Calculated properties

| Crystal | Space group | Method | Result |
|---|---|---|---|
| S4Sn2Te2Ti | #8 | r2SCAN+D3(BJ) | unit cell volume 475.9 Å³; number of atoms in the cell 18; volume per atom 26.44 Å³ |
| B4CTa3 | #194 | r²SCAN | unit cell volume (16 atoms) 153.4 Å³ |
| CuInO3 | R3c | r2SCAN+U | unit cell volume (hexagonal axes) 324.9 Å³; number of formula units Z 6 |
| Ge2NbSc2Ta | #115 | HSE | unit cell volume 113.6 Å³; number of formula units Z 1; volume per atom 18.93 Å³ |
| Ni4Pt | #87 | GGA-PBEsol | unit cell volume (10 atoms) 114.0 Å³ |
| La2ZnO4 | I4/mmm | HSE | unit cell volume 204.1 Å³; number of atoms in the cell 14 |
| Ag2AlCu | #123 | GGA-PBEsol | unit cell volume 59.36 Å³; number of formula units Z 1 |
| Be2GeSb4Sn | #82 | MACE-MPA-0 (machine-learned potential) | unit cell volume 435.9 Å³; number of formula units Z 2; volume per atom 27.24 Å³ |